## monoclinic HfO2 [P21/c], F on O's site next to Sr on Hf's site
DFT (r2SCAN) results
remark: the host may rearrange around F_O–Sr_Hf(+1)
metastable (1+/0) donor level above the valence band: 0.20 eV

## baddeleyite (ZrO₂), (Sr_Zr–Fᵢ) defect complex
DFT (r2SCAN) results
remark: Sr_Zr–F_i(-1) can rearrange into a lower defect; the host may rearrange around Sr_Zr–F_i(-1); Sr_Zr–F_i can rearrange into a lower defect
metastable (1-/2-) double acceptor level above the valence band: 1.71 eV

## HfZrO4 [Pc], Al on Hf's site next to Al on Hf's site, an ordered alloy
DFT (r2SCAN) results
metastable (1-/2-) double acceptor level above the valence band: 0.64 eV

## wurtzite GaN, (F_N–Sn_Ga) defect complex
hybrid DFT (HSE06) results
metastable (3+/2+) triple donor level above the valence band: 1.34 eV
metastable (3+/2+) triple donor level below the conduction band: 1.86 eV
metastable (2+/1+) double donor level above the valence band: 1.15 eV
metastable (2+/1+) double donor level below the conduction band: 2.05 eV

## α-quartz GeO₂ [P3₁21], F_O
PBE0 results
metastable (1+/0) donor level above the valence band: 5.09 eV
metastable (0/1-) acceptor level above the valence band: 4.19 eV

## alpha-Al2O3 [R-3c], Ge on Al's site next to interstitial O
hybrid DFT (HSE06) results
metastable (2-/3-) triple acceptor level above the valence band: 6.01 eV
metastable (2-/3-) triple acceptor level below the conduction band: 2.10 eV

## 4H-SiC, (Mg_Si–Fᵢ) defect complex
DFT (r2SCAN) results
metastable (1-/2-) double acceptor level above the valence band: 1.89 eV
metastable (2-/3-) triple acceptor level above the valence band: 1.78 eV

## InGaZnO₄ [P2/m], (Sn_Ga–v_In) defect complex, alloy with ordered site occupancy
hybrid DFT (HSE06) results
remark: the host may rearrange around Sn_Ga–v_In(+1); Sn_Ga–v_In(0) can rearrange into a lower defect; Sn_Ga–v_In can rearrange into a lower defect
metastable (1+/0) donor level above the valence band: 1.27 eV
metastable (1+/0) donor level below the conduction band: 1.71 eV